According to r2SCAN+rVV10, monoclinic FLiO3S in No. 12 has a F_vib(50 K) of 92 meV/atom, a F_vib(100 K) of 89 meV/atom, a F_vib(200 K) of 78 meV/atom, a F_vib(298 K) of 61 meV/atom, a F_vib(600 K) of -22 meV/atom and a F_vib(1000 K) of -184 meV/atom.
At the DFT (PBEsol) level, orthorhombic GeHg3S2Se2 in No. 65 (remark: doubtful: two programs disagree under PBEsol) shows an imaginary refractive index (589 nm) of 2.102.
According to r2SCAN with HSE06 band edges, amorphous HfSiO4 with an Ir3Sr overlayer (remark: a learned potential made the glass; doubtful) has a φBp of 4.89 eV.
At the r2SCAN+U level, orthorhombic Mg3O4V in No. 65 (300 K) shows a κ_lat (a axis) of 31 W/m·K, a lattice thermal conductivity κl in the b direction of 28 W/m·K and a κph ∥ c of 36 W/m·K.